First-principles data

Compound & Symmetry & Case & measured & Theory & Result \\
\hline
CuGaGe & F-43m & - & - & PET-OMAD-S (machine-learned potential) & lowest optical phonon at the zone centre (negative if imaginary) 147.8 cm⁻¹; mean linear thermal expansion coefficient at 300 K 17.98 10⁻⁶/K; mean Grüneisen parameter at 300 K 1.865; heat capacity at constant pressure at 300 K 73.92 J/(mol K); entropy at 298.15 K 112.56 J/(mol K) \\
Mo3InO9 & P6mm & +1.2% uniaxial strain along [0001] & - & PBEsol+DMFT & electronic heat capacity coefficient γ 34.81 mJ/(mol K²) \\
NbP2 & C2/m & -0.5% biaxial strain in the (001) plane & - & PBEsol+DMFT & electronic heat capacity coefficient γ 0.330 mJ/(mol K²) \\
NbPt2Ni & C2/m & - & - & PBEsol+DMFT & electronic heat capacity coefficient γ 17.864 mJ/(mol K²) \\
cubic perovskite BaRuO3 & Pm-3m & - & - & r2SCAN meta-GGA & vibrational entropy (50 K) 7.0 J/(mol K); vibrational entropy (100 K) 29.5 J/(mol K); vibrational entropy (200 K) 78.5 J/(mol K); vibrational entropy (298 K) 117.5 J/(mol K); vibrational entropy (600 K) 196.5 J/(mol K); vibrational entropy (1000 K) 258.5 J/(mol K) \\
CaRuSi & P4/nmm & - & - & r2SCAN meta-GGA & energy above hull 0.0 meV/atom; cohesive energy 5.07 eV/atom; states at Fermi level 0.32 per eV per atom; unenhanced Sommerfeld coefficient 2.28 mJ/(mol K²); density 4.68 g/cm³ \\
NiAs-type BaO & P63/mmc & - & BaO (Fm-3m): heat capacity 47.78 J/(mol K) & r2SCAN, quasi-harmonic to first order, at constant pressure, with the electrons' part, if any & heat capacity at constant pressure at 300 K by r2SCAN 47.8 J/(mol K) \\
HfRu2Zn & P4/mmm & - & - & r2SCAN meta-GGA & energy above hull 96 meV/atom; cohesive energy 5.50 eV/atom; states at Fermi level 0.77 per eV per atom; unenhanced Sommerfeld coefficient 7.28 mJ/(mol K²); density 12.29 g/cm³; formation energy with spin-orbit coupling -0.398 eV/atom \\
NiCo2Pd & P3m1 & - & - & PBEsol+DMFT & electronic heat capacity coefficient γ 60.92 mJ/(mol K²) \\
4H-aluminum nitride (AlN) & - & - & AlN (wurtzite, P63mc): heat capacity 30.1 J/(mol K) (298 K) & r2SCAN meta-GGA & isochoric heat capacity (50 K) 0.8 J/(mol K); isochoric heat capacity (100 K) 5.4 J/(mol K); isochoric heat capacity (200 K) 19.0 J/(mol K); isochoric heat capacity (298 K) 29.6 J/(mol K); isochoric heat capacity (600 K) 43.0 J/(mol K); isochoric heat capacity (1000 K) 47.2 J/(mol K) \\
ordered Mg2.5Zn0.5Pd2 & P4/mmm & - & - & r2SCAN meta-GGA & energy above hull 17 meV/atom; cohesive energy 3.24 eV/atom; states at Fermi level 0.31 per eV per atom; unenhanced Sommerfeld coefficient 3.65 mJ/(mol K²); density 6.36 g/cm³ \\
Rb2CuRhCl6 & Fm-3m & - & - & r2SCAN meta-GGA & isochoric heat capacity (50 K) 108 J/(mol K); isochoric heat capacity (100 K) 183 J/(mol K); isochoric heat capacity (200 K) 228 J/(mol K); isochoric heat capacity (298 K) 239 J/(mol K); isochoric heat capacity (600 K) 247 J/(mol K); isochoric heat capacity (1000 K) 248 J/(mol K) \\
Hf6Pt7Al16 & Fm-3m & - & - & r2SCAN meta-GGA & specific heat at 300 K 0.232 J/(g K); electrons part of heat capacity 6 J/(mol K) \\
CsMo3Te3 & P63/m & - & - & r2SCAN+rVV10 & energy above hull 0.0 meV/atom; cohesive energy 4.36 eV/atom; states at Fermi level 0.12 per eV per atom; unenhanced Sommerfeld coefficient 2.03 mJ/(mol K²); density 6.53 g/cm³; formation energy with spin-orbit coupling -0.601 eV/atom \\
Ag3Au2Zn3 & Pmmm & - & - & r2SCAN meta-GGA & energy above hull 26 meV/atom; cohesive energy 2.60 eV/atom; states at Fermi level 0.25 per eV per atom; unenhanced Sommerfeld coefficient 4.80 mJ/(mol K²); density 11.82 g/cm³; formation energy with spin-orbit coupling -0.121 eV/atom \\
Pd4CuSb2 & P4/mmm & - & - & r2SCAN meta-GGA & energy above hull 59 meV/atom; cohesive energy 3.95 eV/atom; states at Fermi level 0.45 per eV per atom; unenhanced Sommerfeld coefficient 7.49 mJ/(mol K²); density 10.01 g/cm³; formation energy with spin-orbit coupling -0.315 eV/atom \\